According to DFT (r2SCAN), Li$_4$Mg$_2$AlSi (P-4m2, No. 115) has a unit cell volume (Z = 1) of 136.9 Å³.
According to PET-OMat-S (machine-learned potential), Cu$_3$NiSb$_3$As$_5$ (Pm, No. 6) has a unit cell volume (12 atoms) of 236.0 Å³.
At the rev-vdW-DF2 level, W$_3$NbSe$_8$ (P-6m2, No. 187) shows a unit-cell volume of 250.9 Å³ and a number of formula units Z of 1.
At the DFT (PBEsol) level, skutterudite Ru4PrP12 shows a volume of the unit cell of 517.1 Å³ and a number of formula units Z of 2.